Within r²SCAN+U, triclinic CrTiO3 (P1, triclinic) is found to have a 45 component of the elastic stiffness tensor in Voigt notation of 2.8 GPa, a 46 component of the elastic stiffness tensor in Voigt notation of 1.3 GPa and a 56 component of the elastic stiffness tensor in Voigt notation of -13.2 GPa.

tetragonal LaZrPd6 (P4/mmm, tetragonal) was studied in r2SCAN meta-GGA, where its 11 component of the elastic stiffness tensor in Voigt notation equals 221 GPa, its 12 component of the elastic stiffness tensor in Voigt notation equals 106 GPa, its 13 component of the elastic stiffness tensor in Voigt notation equals 108 GPa, its 33 component of the elastic stiffness tensor in Voigt notation equals 214 GPa, its 44 component of the elastic stiffness tensor in Voigt notation equals 66.1 GPa and its 66 component of the elastic stiffness tensor in Voigt notation equals 72.9 GPa.

Within r2SCAN meta-GGA, cubic V6FeGa (Pm-3, cubic) is found to have a 11 component of the elastic stiffness tensor in Voigt notation of 335 GPa, a 12 component of the elastic stiffness tensor in Voigt notation of 93.5 GPa and a 44 component of the elastic stiffness tensor in Voigt notation of 78.4 GPa.

Within r2SCAN meta-GGA, monoclinic Cu2ZrTe2S (C2/m, monoclinic) is found to have a 46 component of the elastic stiffness tensor in Voigt notation of 2.0 GPa.

Within r2SCAN meta-GGA, monoclinic MgZr2Pd2Zn2 (C2/m, monoclinic) is found to have a 11 component of the elastic stiffness tensor in Voigt notation of 187 GPa, a 12 component of the elastic stiffness tensor in Voigt notation of 86.0 GPa, a 13 component of the elastic stiffness tensor in Voigt notation of 99.0 GPa, a 22 component of the elastic stiffness tensor in Voigt notation of 197 GPa, a 23 component of the elastic stiffness tensor in Voigt notation of 84.3 GPa and a 33 component of the elastic stiffness tensor in Voigt notation of 177 GPa.

HfIrSi (Pnma) was studied in r2SCAN meta-GGA, where its 11 component of the elastic stiffness tensor in Voigt notation equals 366 GPa, its 12 component of the elastic stiffness tensor in Voigt notation equals 153 GPa, its 13 component of the elastic stiffness tensor in Voigt notation equals 145 GPa, its 22 component of the elastic stiffness tensor in Voigt notation equals 351 GPa, its 23 component of the elastic stiffness tensor in Voigt notation equals 168 GPa and its 33 component of the elastic stiffness tensor in Voigt notation equals 402 GPa.

orthorhombic Ca2RhPdZn (Imm2, orthorhombic) was studied in r2SCAN meta-GGA, where its 11 component of the elastic stiffness tensor in Voigt notation equals 126 GPa, its 12 component of the elastic stiffness tensor in Voigt notation equals 41.8 GPa, its 13 component of the elastic stiffness tensor in Voigt notation equals 78.6 GPa, its 22 component of the elastic stiffness tensor in Voigt notation equals 109 GPa, its 23 component of the elastic stiffness tensor in Voigt notation equals 38.7 GPa and its 33 component of the elastic stiffness tensor in Voigt notation equals 132 GPa.

Hf2ON2 (P1) was studied in r2SCAN meta-GGA, where its 24 component of the elastic stiffness tensor in Voigt notation equals 1.6 GPa, its 25 component of the elastic stiffness tensor in Voigt notation equals 3.6 GPa, its 26 component of the elastic stiffness tensor in Voigt notation equals -7.0 GPa, its 34 component of the elastic stiffness tensor in Voigt notation equals 3.3 GPa, its 35 component of the elastic stiffness tensor in Voigt notation equals 1.6 GPa and its 36 component of the elastic stiffness tensor in Voigt notation equals 9.4 GPa.